Calculated properties

Tl3Cd2I7 [Pbam], (010) surface, 22.1 Å film
functional: TASK
calculated band gap E_g: 3.1 eV

tetragonal Fe4Ni5 [I4/m]
functional: EAM (force field)
remark: doubtful
cell volume per atom: 11 Å³/atom

cubic La4Ge3 [I-43d], (211) surface plane, terminated by a half-occupied layer of La, with La and Ge beneath
functional: DFT-r2SCAN
vacuum work function: 2.6 eV

MgC2 [P42/mnm], -0.8% biaxial strain in the (001) plane
functional: HSE06+BSE
binding energy E_b of the lowest-energy direct exciton: 0.485 eV
reflectivity at 589 nm: 12.78 %
refractive index at a wavelength of 589 nm: 2.113

rhombohedral Mg3Si9B36C [R3m]
functional: HSE06 + SOC
S_a (undoped, 900 K): -478 μV K⁻¹
undoped thermopower at 900 K with ∇T along c: -456 μV K⁻¹

triclinic Cu2PtBr5 [P1]
functional: r2SCAN+rVV10
electron effective mass: 0.68 m0

2H-silver nickelate [P6_3/mmc], (10-11) surface plane, terminated by Ag (out of AgO), with O (out of AgO) and Ni beneath
functional: DFT-r2SCAN
vacuum work function: 4.7 eV

full-Heusler Fe2TiSi, Ge atom occupying a Si lattice site, Δμ at the growth limit of lowest defect ΔH_f
functional: r2SCAN with HSE06 band edges
defect formation energy at the valence band maximum (q = 0): 0.39 eV

cubic HfCo3 [Pm-3m]
functional: DFT-HSE06
remark: doubtful: the run may have ended in a false, metastable or unconverged electronic or spin state
wavenumber of the lowest-lying optical phonon at the Brillouin zone centre (negative if imaginary): 111.1 cm⁻¹

tetragonal Mg3Al [I4/mmm]
functional: DFT-r2SCAN
mean Bader basin volume V_Bader of Mg: 9.6 Å^3
mean Bader basin volume V_Bader of Al: 54.0 Å^3

Ca3Au3Zn2 [Cmcm]
functional: DFT-r2SCAN
nearest-neighbour Au–Zn distance: 2.58 Å
nearest-neighbour Ca–Au distance: 3.10 Å
nearest-neighbour Ca–Zn distance: 3.11 Å

lithium phosphate (100)/aluminum nitride (10-10) heterointerface
functional: r2SCAN+rVV10 with HSE06 band edges
valence-band edge of Li3PO4 above that of AlN: -3.19 eV
conduction-band edge of Li3PO4 above that of AlN: -0.866 eV

ZrTiTe4 bilayer
functional: r2SCAN+rVV10
interlayer normal stiffness: 57.0 GPa/nm
shear-mode force constant per unit area: 22.4 GPa/nm
spacing between the closest atomic planes of the two layers: 3.170 Å

Mg7S5SeTe [R3m]
functional: PET-OMat-S (machine-learned potential)
wavenumber of the lowest-lying optical phonon at the Brillouin zone centre (negative if imaginary): 26.87 cm⁻¹

orthorhombic RbAgMnSe2 [Cmme]
functional: DFT-HSE06
calculated band gap E_g: 2.7 eV

monoclinic C8H16Au2N8Ni [C2/m]
functional: r2SCAN+rVV10
per-atom electron population of the occupied Ni(3d) states: 8.3
centroid of the occupied Ni 3d PDOS (E_VBM = 0): -1.82 eV
per-atom electron population of the occupied Au(5d) states: 9.5
centroid of the occupied Au 5d PDOS (E_VBM = 0): -3.99 eV
per-atom electron population of the occupied C(2p) states: 2.7
centroid of the occupied C 2p PDOS (E_VBM = 0): -5.48 eV

tetragonal La-1111 [P4/nmm]
functional: DFT-r2SCAN
specific heat c_v at 298 K: 0.315 J/g·K

w-BN [P63mc], +1% biaxial strain in the (11-20) plane, other dimensions held
functional: non-SCC DFTB (tight binding)
total energy per atom referenced to zero strain: 2.798 meV atom⁻¹
⟨σ_∥⟩ (tension positive): 6.839 GPa

triclinic Lu2Cu(SO4)2(TeO3)2 [P-1]
functional: r2SCAN and HSE06
static relative permittivity: 9

SrRh3Ge2 [P6/mmm]
functional: DFT-r2SCAN
Re ε_r at 633 nm wavelength: -3.0
dielectric loss factor ε″ at 633 nm wavelength: 19

tetragonal Na8Li(CN2)3(N3)3 [P4/mmm]
functional: DFT-r2SCAN
magnetic moment per atom: 0.0 μ_B/atom

trigonal BNGS [P321]
functional: DFT-HSE06
formation energy: -2.7 eV atom⁻¹

rhombohedral CoMnAl2O6 [R3]
functional: r2SCAN+U
density ρ: 4.82 g/cm3
energy above the lowest-energy combination of other phases: 66 meV atom⁻¹

orthorhombic YSc5Ga6 [Immm]
functional: DFT-r2SCAN
cell volume per atom: 19 Å³/atom

hexagonal Ti2HfC [P6_3/mmc]
functional: DFT-PBEsol
wavenumber of the lowest-lying optical phonon at the Brillouin zone centre (negative if imaginary): 28.56 cm⁻¹
phonon-induced electrical resistivity parallel to the basal plane at 300 K: 34.33 μΩ cm
ρ_c (phonon-limited, 300 K): 66.31 μΩ cm
electron-phonon mass enhancement parameter λ: 0.414
electronic MFP λ_e (T = 300 K): 5.027 nm

triclinic RbAg2TeBr8 [P-1]
functional: r2SCAN+rVV10
E(VB) − E(VB−1) in the spin channel of the valence-band maximum: 0.01 eV

monoclinic Fe2TcBr8 [C2/m]
functional: r2SCAN+U+rVV10
main component V_zz of the EFG tensor at Fe: 15.7 ×10²¹ V/m²
quadrupole asymmetry parameter for iron: 0.16
main component V_zz of the EFG tensor at Tc: -2.10 ×10²¹ V/m²
quadrupole asymmetry parameter for technetium: 0.53
Tc quadrupolar coupling constant C_Q (absolute value): 6.57 MHz
max. NQR freq. (Tc): 1.07 MHz

rhombohedral Y8Sn3AsTe4 [R-3m]
functional: r2SCAN+rVV10
absorptive part ε_2 of the interband dielectric function averaged from 800 to 2500 nm: 8.6

Mg3IrAg2In3 [P-62m]
functional: DFT-r2SCAN
unscreened Drude plasma energy: 4.61 eV
lowest bare plasma energy over all polarisations: 3.83 eV
lowest plasmon energy: 12.09 eV
plasmonic quality factor −ε_1/ε_2 at 633 nm: 0.70
fraction of incident sunlight absorbed by an opaque specimen: 30 %
visible light transmittance of a 10 nm film: 21 %

orthorhombic LaInO3 [Pnma]
functional: r2SCAN+D4
average ε_∞: 4.479
n_avg (long-wavelength limit, mean over directions): 2.116

orthorhombic Li2HgRhF8 [Cmmm]
functional: DFT-r2SCAN
density-of-states mass of conduction electrons: 27 m0
N_c at 300 K: 3.6e+21 cm^-3
ΔE to next CB (same spin): 2.00 eV
hole effective mass m_h*: 6.5 m0
hole DOS mass m_dh: 15 m0
hole effective density of states (Nv) at 300 K: 1.4e+21 cm^-3

monoclinic Co4AgRuAl4 [P2/m]
functional: DFT-HSE06
DOS within ~0.4 eV of E_F: 0.263 states/eV per atom
spin polarisation of the electronic states near the Fermi level: 17.86 %
maximum local spin moment: 1.942 μB